compound, space group, functional, result
ZnGaNO, No. 26, DFT (PBEsol), unit cell volume (8 atoms) 93.22 Å³
V6CoRu5, No. 71, DFT (r2SCAN), unit cell volume 317.3 Å³; number of atoms in the cell 24
CaZn4Te5, I-4m2, r2SCAN+rVV10, unit cell volume (20 atoms) 614.8 Å³; volume per atom 30.74 Å³
γ-InSe, R3m, revPBE+D3, unit cell volume (hexagonal axes) 344.2 Å³; number of atoms in the cell 12